Simulation summary

crystal; space group; system; method; remark; result
C₄Nb₂SiTi; P3m1, no. 156; +1.6% uniaxial strain parallel to [11-20]; DFT-PBEsol; -; min. optical phonon freq. at Γ (imag. as negative) 91.80 cm⁻¹
gallium aluminum phosphide Ga₂AlP₃; I-4m2, no. 119; +0.75% isotropic strain within the (001) plane; DFT-r2SCAN; -; "min. optical phonon freq. at Γ (imag. as negative) 100.6 cm⁻¹; average κL at room temperature 46.75 W/(m·K); κph(300 K) perpendicular to the c axis 50.98 W/(m·K); κl,avg (300 K, no isotope scattering) 48.31 W/(m·K)"
vanadium antimonide VSb₄; C2/c, no. 15; -; DFT-r2SCAN; doubtful: it relaxed to a cell whose proportions differ from the given one's by over 8%; min. optical phonon freq. at Γ (imag. as negative) 50.22 cm⁻¹
Pt8SnGe; C2/m; -; DFT-r2SCAN; -; min. optical phonon freq. at Γ (imag. as negative) 49.06 cm⁻¹
4H-SiC; P63mc; +3% shear strain between [0001] and [1-100]; non-SCC DFTB (tight binding); -; min. optical phonon freq. at Γ (imag. as negative) 201.8 cm⁻¹
CsWBr₆ (cesium hexabromotungstate(V)); R-3m, no. 166; +3% isotropic strain within the (0001) plane; DFT (LDA); -; min. optical phonon freq. at Γ (imag. as negative) -31.06 cm⁻¹
AlB3N3As; Cm; -; PET-OMat-S (machine-learned potential); -; min. optical phonon freq. at Γ (imag. as negative) 145.3 cm⁻¹
Bi₂O₂Se (bismuth oxyselenide); I4/mmm, no. 139; -; DFT-r2SCAN; -; min. optical phonon freq. at Γ (imag. as negative) 17.76 cm⁻¹
intermetallic Ca₂RhNiZn; Imm2, no. 44; P = 6 GPa; PET-OMat-S (machine-learned potential); -; min. optical phonon freq. at Γ (imag. as negative) 115.9 cm⁻¹
Na2Li2BaP2; R-3m; -; SG4; -; min. optical phonon freq. at Γ (imag. as negative) 84.59 cm⁻¹
intermetallic TaNi; P4/nmm, no. 129; -0.75% isotropic strain within the (001) plane; PET-MAD-S 1.6 (machine-learned potential); -; min. optical phonon freq. at Γ (imag. as negative) 135.6 cm⁻¹
Cd₄SSe₂Te₃Zn₂; P1, no. 1; ε_biax = +2% in the (100) plane, all other strains zero; DFT-r2SCAN; -; min. optical phonon freq. at Γ (imag. as negative) 37.82 cm⁻¹
TiNb6Ga; Amm2; -; DFT-PBEsol; -; "min. optical phonon freq. at Γ (imag. as negative) 61.75 cm⁻¹; electron-phonon coupling parameter 1.008; electron mean free path at room temperature 2.161 nm"
YNi2Si2; I4/mmm; -; DFT-PBEsol; -; min. optical phonon freq. at Γ (imag. as negative) 140.8 cm⁻¹
intermetallic CoNi₄; Immm, no. 71; -; MACE-MPA-0 (machine-learned potential); -; min. optical phonon freq. at Γ (imag. as negative) 124.9 cm⁻¹
CHf₃N₃Nb; Pmm2, no. 25; -; DFT-PBEsol; -; "min. optical phonon freq. at Γ (imag. as negative) 109.5 cm⁻¹; electron-phonon coupling parameter 0.794; electron mean free path at room temperature 4.138 nm"